First-principles data

CaCu2S2 (space group P-3m1) / r²SCAN / unit cell volume (5 atoms): 85.45 Å³
ZnIn₄Sb₄Se (space group Cm) / PET-OMat-S+D3(BJ) (machine-learned potential) (remark: doubtful) / unit cell volume: 656.2 Å³ / number of atoms in the cell: 20
Ga₂AlP₃ (space group P3m1) / r²SCAN / unit cell volume: 121.9 Å³ / number of atoms in the cell: 6
Nb₂SnC (space group Cmcm) / HSE / unit cell volume: 250.6 Å³ / number of formula units Z: 4